Simulation summary

| Formula | Space group | Case | Theory | Remark | Result |
|---|---|---|---|---|---|
| Ca2RuZnO6 | #87 | at the lattice parameters of Sr2RuZnO6 | MACE-MPA-0 (machine-learned potential) | - | lowest zone-center optical phonon frequency (negative if imaginary) -134.5 cm-1 |
| KBrF | I4/mmm | - | r2SCAN+rVV10 shifted to the HSE06 gap | - | theoretical excess of the optical onset over the energy gap 1.47 eV; photon energy hν at the 10 per micron onset of direct absorption 4.73 eV; direct contribution to the absorption coefficient at 589 nm 0.00 per μm |
| VP2O7 | P21/c | - | HSE06 | - | theoretical band gap 2.61 eV |
| Zr(0001) [P63/mmc] deposited on BaMg2As2(0001) [P-3m1] | - | - | r2SCAN+rVV10 | - | minimum interfacial distance 2.88 angstrom; interfacial dipole 1.61 eV |
| Cu2PtO4 | #12 | - | r2SCAN+U | - | total magnetic moment per atom 0.00 μB per atom |
| P42/mnm TaO2(110) on P63/mmc Li3P(0001), fit 3 | - | - | r2SCAN+rVV10 with HSE06 band edges | this method failed a lab check: a barrier's change between two metals on one substrate | Ec − EF at the interface -0.194 eV; EF − Ev at the interface 1.48 eV |
| double perovskite Ba2CoReO6 | - | - | r2SCAN+U | - | shear modulus 63 GPa; E-modulus 165 GPa |
| Dy5Ru2Te2 | #64 | - | r²SCAN | - | volumetric mass density 9.09 g/cc; decomposition energy (negative if stable) 18 meV atom⁻¹; Fermi-level density of states 0.40 per eV per atom |
| UMnAl2 | #63 | - | r²SCAN | - | Vzz(Mn) 9.30 ×10²¹ V/m²; manganese electric field gradient (EFG) asymmetry parameter 0.37; absolute value of the nuclear quadrupole coupling constant of manganese 74.2 MHz; maximum manganese nuclear quadrupole resonance (NQR) frequency 21.7 MHz; Vzz(Al) 0.76 ×10²¹ V/m²; aluminum electric field gradient (EFG) asymmetry parameter 0.51 |
| TaVO5 | #62 | - | r²SCAN | - | incompressibility 124 GPa |
| LaRuSi2 | #11 | - | r²SCAN | - | incompressibility 125 GPa |
| Ga5As3S3 | #33 | Ge_As | the study of a defect (r2SCAN+rVV10, against HSE06's band edges, with one trapped carrier's self-interaction removed) | - | defect formation energy at mid-gap under the most favorable growth conditions 0.73 eV |